Simulation summary

ZnInAsTe (space group R3m), As vacancy, in the growth that favours it most by r²SCAN+rVV10 with HSE06 band edges (remark: further charges may be stable) -> formation energy with Fermi level in mid gap 2.01 eV
pseudowollastonite-type SrSiO3, point defect N_O, 8f position, fractional coordinates 0.11, 0.31, 0.75, synthesis conditions most favouring the defect by r²SCAN with HSE06 band edges (remark: further charges may be stable) -> formation energy with Fermi level in mid gap 1.43 eV
BaLa2In2O7 (space group P42/mnm), In vacancy, in the growth that favours it most by r²SCAN with HSE06 band edges -> formation energy with Fermi level in mid gap 2.04 eV
Sr2TeF2 (space group I4/mmm), point defect F_Te, in the growth environment that most promotes this defect by r²SCAN with HSE06 band edges -> formation energy with Fermi level in mid gap 0.47 eV
Cs3IO5 (space group Cmcm), Cl on O's site, site 8g at 0.19 0.75 0.25, in equilibrium with the phases into which the crystal would decompose by r²SCAN with HSE06 band edges -> formation energy with Fermi level in mid gap 2.35 eV
PtNa2Se2 (space group Cmc21), point defect Na_i, in the growth environment that most promotes this defect by r²SCAN with HSE06 band edges -> formation energy with Fermi level in mid gap 1.38 eV
CaY2ZrO6 (space group R3), La on Ca's site, in the growth that favours it most by r²SCAN with HSE06 band edges -> formation energy with Fermi level in mid gap -1.01 eV
Ag2BaS2 (space group P-3m1), point defect Cl_S, in the growth environment that most promotes this defect by r²SCAN with HSE06 band edges -> formation energy with Fermi level in mid gap 0.84 eV
NbGaSr2O6 (space group I4/m), point defect V_O, 4e position (0, 0, 0.25), grown under conditions most conducive to this defect by r²SCAN with HSE06 band edges (remark: further charges may be stable) -> formation energy with Fermi level in mid gap 0.04 eV
CuBSeS (space group Cc), point defect S_B, in the growth environment that most promotes this defect by r²SCAN with HSE06 band edges -> formation energy with Fermi level in mid gap 3.46 eV
GaInCu2Te2Se2 (space group C2), point defect V_In, in the growth environment that most promotes this defect by r²SCAN+rVV10 with HSE06 band edges -> formation energy with Fermi level in mid gap 1.49 eV
BaB2Se4 (space group Cc), point defect K_Ba, in the growth environment that most promotes this defect by r²SCAN+rVV10 with HSE06 band edges (remark: further charges may be stable) -> formation energy with Fermi level in mid gap -0.20 eV
C9H5CrNO4 (space group P21/c), point defect V_O, position 4e, fractional coordinates 0.45, 0.62, 0.05, with the crystal's decomposition phases as atomic reservoirs by r²SCAN+rVV10 with HSE06 band edges -> formation energy with Fermi level in mid gap 1.66 eV
ZnNaPO4 (space group P21/c), point defect V_Zn, in the growth environment that most promotes this defect by r²SCAN with HSE06 band edges -> formation energy with Fermi level in mid gap 1.75 eV
ZrMgN2 (space group R-3m), point defect Er_Zr, in the growth environment that most promotes this defect by r²SCAN with HSE06 band edges -> formation energy with Fermi level in mid gap 1.05 eV
Cu3P4S3Br3 (space group Pnma), point defect V_S, 4c site (0.44, 0.25, 0.38), in equilibrium with the host's decomposition products by r²SCAN with HSE06 band edges -> formation energy with Fermi level in mid gap 1.17 eV
KAgO (space group I4/mmm), Sr on Ag's site, in the growth that favours it most by r²SCAN with HSE06 band edges (remark: further charges may be stable) -> formation energy with Fermi level in mid gap 2.19 eV
C18H6F6N2O4 (space group P21/c), point defect Cl_F, position 4e, fractional coordinates 0.33, 0.02, 0.72, with the crystal's decomposition phases as atomic reservoirs by r²SCAN+rVV10 with HSE06 band edges -> formation energy with Fermi level in mid gap 0.85 eV
orthorhombic ZnGeN2 (space group Pna21), point defect O_N, Wyckoff position 4a at (0.1, 0.14, 0.39), chemical potentials set by the host's decomposition phases by r²SCAN with HSE06 band edges -> formation energy with Fermi level in mid gap 0.18 eV
TaMg2N3 (space group C2/m), point defect Ti_Ta, in the growth environment that most promotes this defect by r²SCAN with HSE06 band edges -> formation energy with Fermi level in mid gap 0.34 eV
alpha-GeSe, point defect As_Ge, in the growth environment that most promotes this defect by r²SCAN+rVV10 with HSE06 band edges -> formation energy with Fermi level in mid gap 0.99 eV
Zn4Se3S (space group R3m), point defect N_Se, 3a site at x = 0, y = 0, z = 0.56, growth conditions giving the lowest defect formation energy by r²SCAN with HSE06 band edges -> formation energy with Fermi level in mid gap 1.52 eV
Ge7Si9 (space group Pm), point defect Ga_Ge, 1a site at x = 0.63, y = 0, z = 0.63, growth conditions giving the lowest defect formation energy by r²SCAN with HSE06 band edges -> formation energy with Fermi level in mid gap 0.09 eV
AlGaSb2 (space group R3m), point defect Mg_Al, in the growth environment that most promotes this defect by r²SCAN+rVV10 with HSE06 band edges -> formation energy with Fermi level in mid gap 0.40 eV
PNF2 (space group Cmc21), interstitial Li, in the growth that favours it most by r²SCAN+rVV10 with HSE06 band edges (remark: further charges may be stable) -> formation energy with Fermi level in mid gap 2.79 eV
galena (PbS) (space group Fm-3m), point defect V_Pb, in the growth environment that most promotes this defect by r²SCAN+rVV10 with HSE06 band edges -> formation energy with Fermi level in mid gap -0.04 eV
TiFe2Si (space group Fm-3m), point defect V_Fe, in the growth environment that most promotes this defect by r²SCAN with HSE06 band edges (remark: further charges may be stable) -> formation energy with Fermi level in mid gap 0.23 eV
Nb2BaO4 (space group Pbcm), point defect F_O, Wyckoff 4d, x = 0.49, y = 0.85, z = 0.25, most favourable chemical potentials for this defect by r²SCAN with HSE06 band edges -> formation energy with Fermi level in mid gap 1.24 eV
SnMgN2 (space group I-42d), point defect H_i, in the growth environment that most promotes this defect by r²SCAN with HSE06 band edges -> formation energy with Fermi level in mid gap 0.35 eV
SnBa3TeS4 (space group Cmcm), point defect F_S, 8f position, fractional coordinates 0, 0.11, 0.55, synthesis conditions most favouring the defect by r²SCAN+rVV10 with HSE06 band edges -> formation energy with Fermi level in mid gap 1.08 eV
ZnCdTe2 (space group Cm), point defect Li_Cd, 2a site at x = 0.24, y = 0, z = 0.74, growth conditions giving the lowest defect formation energy by r²SCAN+rVV10 with HSE06 band edges -> formation energy with Fermi level in mid gap -0.06 eV
AlInCu2Te4 (space group I-42m), point defect V_Al, in the growth environment that most promotes this defect by r²SCAN+rVV10 with HSE06 band edges -> formation energy with Fermi level in mid gap 1.40 eV